* AgHfTeO6 (C2/c): r²SCAN shear modulus 38.0 GPa, tensile modulus 98.7 GPa, Poisson ratio (ν) 0.30, mass per unit volume 7.09 g cm⁻³, incompressibility K 65.2 GPa, universal anisotropic index 1.7
* DyZrSb (I4/mmm): r2SCAN+rVV10 shear modulus 46.9 GPa, tensile modulus 119 GPa, Poisson ratio (ν) 0.26, mass per unit volume 8.34 g cm⁻³, incompressibility K 83.8 GPa, universal anisotropic index 0.63
* Sr2CrHfO6 (I4/m): r2SCAN+U shear modulus 104 GPa, tensile modulus 260 GPa, Poisson ratio (ν) 0.26, mass per unit volume 6.73 g cm⁻³, incompressibility K 177 GPa, universal anisotropic index 0.09
* SrLa2Zn (P4/mmm): r²SCAN shear modulus 15.4 GPa, tensile modulus 38.7 GPa, Poisson ratio (ν) 0.26, mass per unit volume 4.82 g cm⁻³, incompressibility K 26.3 GPa, universal anisotropic index 0.06